With r2SCAN+rVV10, we obtain for orthorhombic YF3(111) covered by hexagonal TaSi2(10-10) (remark: this method failed a lab check: work of separation) a work of separation of 1.29 J/m².

With r2SCAN+rVV10, we obtain for monoclinic Ga2O3(100) covered by hexagonal TaB2(10-11) (remark: this method failed a lab check: work of separation) a work of separation of 0.857 J/m².

With r2SCAN+rVV10, we obtain for hexagonal WSe2(0001) covered by orthorhombic BaMgF4(010) a work of separation of 0.300 J/m², a shortest distance across of 3.06 Å and an interface dipole of 0.100 eV.

Calculations on cubic Ag(111) covered by hexagonal Ru(10-11) with r2SCAN+rVV10 yield a work of separation of 3.13 J/m², a shortest distance across of 2.69 Å and a contact potential of 0.605 eV.

Calculations on hexagonal WSe2(0001) covered by tetragonal CuAlSe2(101) with r2SCAN+rVV10 yield a work of separation of 0.231 J/m², a shortest distance across of 3.38 Å and an interface dipole of -0.0331 eV.

Calculations on Tl(0001) deposited on Na2O(111) with r2SCAN+rVV10 (remark: this method failed a lab check: a work of adhesion's change between two substrates) yield a work of separation of 0.43 J/m², a work of adhesion (at most twice the metal's surface energy) of 0.43 J/m² and a contact angle of 95 degrees.

With r2SCAN+rVV10, we obtain for Zn(0001) deposited on polar orthorhombic hafnia-type ZrO2(100) (remark: this method failed a lab check: a work of adhesion's change between two substrates) a work of separation of 0.51 J/m², a work of adhesion (at most twice the metal's surface energy) of 0.51 J/m² and a contact angle of 96 degrees.

Calculations on rhombohedral Tl2O(0001) covered by cubic LaMg3(111) with r2SCAN+rVV10 (remark: this method failed a lab check: work of separation) yield a work of separation of 0.98 J/m².

Calculations on cubic KMgH3(110) covered by tetragonal CdSnP2(110) with r2SCAN+rVV10 yield a work of separation of 1.02 J/m², a shortest distance across of 1.74 Å and an interface dipole of 1.60 eV.

With r2SCAN+rVV10, we obtain for Fm-3m Li3Sb(110) on Fm-3m CrN(100) a work of separation of 0.901 J/m², a shortest distance across of 1.94 Å and an interface dipole of 0.310 eV.

Calculations on Im-3m Na(110) on P63/mmc Ta2AlC(0001), fit 2 with r2SCAN+rVV10 yield a work of separation of 1.52 J/m², a shortest distance across of 3.04 Å and a contact potential of -2.27 eV.

With r2SCAN+rVV10, we obtain for cubic V(110) covered by cubic YNi2(110), coincidence cell 2 a work of separation of 4.35 J/m², a shortest distance across of 2.19 Å and a contact potential of -0.858 eV.

Calculations on cubic CsHgF3(100) covered by trigonal SnS2(0001) with r2SCAN+rVV10 yield a work of separation of 0.381 J/m², a shortest distance across of 2.69 Å and an interface dipole of -0.586 eV.

With r2SCAN+rVV10, we obtain for orthorhombic SrNbO3(010) covered by cubic Ag(100) a work of separation of 1.35 J/m², a shortest distance across of 2.55 Å and a contact potential of 2.34 eV.

Calculations on CuAu(101) deposited on Mo2N(101) with r2SCAN+rVV10 yield a work of separation of 2.23 J/m², a work of adhesion (at most twice the metal's surface energy) of 2.23 J/m², a contact angle of 54.3 degrees and a spacing of 2.05 Å.

With r2SCAN+rVV10, we obtain for Mo(110) deposited on Ga-terminated Ti2GaC(0001) a work of separation of 4.09 J/m², a work of adhesion (at most twice the metal's surface energy) of 4.09 J/m², a contact angle of 77.7 degrees and a spacing of 2.20 Å.

Calculations on cubic KCl(100) covered by rhombohedral AlF3(01-12) with r2SCAN+rVV10 yield a work of separation of 0.333 J/m², a shortest distance across of 2.27 Å and an interface dipole of 1.70 eV.

With r2SCAN+rVV10, we obtain for orthorhombic CaAg(001) covered by cubic Co(110) a work of separation of 2.36 J/m², a shortest distance across of 2.54 Å and a contact potential of 1.48 eV.

Calculations on orthorhombic SrCaSi(100) covered by rhombohedral ZnTiO3(0001) with r2SCAN+rVV10 yield a work of separation of 2.31 J/m², a shortest distance across of 2.39 Å and an interface dipole of 1.57 eV.

With r2SCAN+rVV10, we obtain for tetragonal SnO2(110) covered by monoclinic In2Si2O7(010) a work of separation of 1.26 J/m², a shortest distance across of 2.04 Å and an interface dipole of -1.07 eV.

Calculations on orthorhombic Rb2PtS2(001) covered by orthorhombic Co2Si(001) with r2SCAN+rVV10 (remark: this method failed a lab check: work of separation) yield a work of separation of 0.591 J/m².

Calculations on Im-3m W(100) on Aea2 Si2CN4(100) with r2SCAN+rVV10 (remark: this method failed a lab check: work of separation) yield a work of separation of 2.60 J/m².

With r2SCAN+rVV10, we obtain for orthorhombic ZrO2(100) covered by cubic Cu(100) (remark: this method failed a lab check: work of separation) a work of separation of 1.14 J/m².

Calculations on P63/mmc Mg(10-10) on R-3m B(01-12) with r2SCAN+rVV10 (remark: this method failed a lab check: work of separation) yield a work of separation of 2.65 J/m².